According to r2SCAN, Sr3Sc(BO3)3 [R-3, no. 148] (remark: without LO-TO splitting) has a highest optical phonon frequency at Γ of 1317 cm⁻¹.
At the LDA level, Sc2GeSe4 [C2/m] (remark: without LO-TO splitting) shows a highest optical phonon frequency at Γ of 283 cm⁻¹.
According to PBEsol, Nb2WMo4 [R3m, no. 160] (remark: without LO-TO splitting) has a highest optical phonon frequency at Γ of 251 cm⁻¹.
According to SevenNet-0 (machine-learned potential), RbMgRhCl6 [P312, no. 149] (remark: without LO-TO splitting) has a highest optical phonon frequency at Γ of 284 cm⁻¹.
According to r2SCAN, Sr6YGa(BO3)6 [R-3, no. 148] (remark: without LO-TO splitting) has a highest optical phonon frequency at Γ of 1321 cm⁻¹.
According to MACE-MPA-0 (machine-learned potential), full-Heusler LiPd2Si (remark: without LO-TO splitting) has a highest optical phonon frequency at Γ of 391 cm⁻¹.
According to r2SCAN, GaPS2Se2 [C2] (on the lattice of InPS2Se2) (remark: without LO-TO splitting) has a highest optical phonon frequency at Γ of 516 cm⁻¹.
At the optPBE-vdW level, KHCl2 [R-3m, no. 166] (remark: without LO-TO splitting) shows a highest optical phonon frequency at Γ of 734 cm⁻¹.
According to SevenNet-l3i5 (machine-learned potential), Cs2NiBr5 [I4mm, no. 107] (remark: without LO-TO splitting) has a highest optical phonon frequency at Γ of 213 cm⁻¹.
According to r2SCAN, SrCaLaBiO6 [Pc] (remark: without LO-TO splitting) has a highest optical phonon frequency at Γ of 610 cm⁻¹.
At the r2SCAN level, Mg2ZnTeO6 [R3, no. 146] (remark: without LO-TO splitting) shows a highest optical phonon frequency at Γ of 706 cm⁻¹.
According to PET-OMAD-S (machine-learned potential), Ag2Cu4Ir [Imm2, no. 44] (remark: without LO-TO splitting) has a highest optical phonon frequency at Γ of 223 cm⁻¹.
At the r2SCAN level, ordered InP0.2As0.6Sb0.2 [Imm2, no. 44] (remark: without LO-TO splitting) shows a highest optical phonon frequency at Γ of 297 cm⁻¹.
According to r2SCAN, Ag2HgPbSe2Te2 [Fmm2, no. 42] (remark: without LO-TO splitting) has a highest optical phonon frequency at Γ of 164 cm⁻¹.
According to rVV10, Si20H46N2O2Zn2 [P-1, no. 2] (remark: without LO-TO splitting) has a highest optical phonon frequency at Γ of 2207 cm⁻¹.
According to r²SCAN+rVV10, Tl2CdGeTe4 [I-42m, no. 121] (remark: without LO-TO splitting) has a highest optical phonon frequency at Γ of 220 cm⁻¹.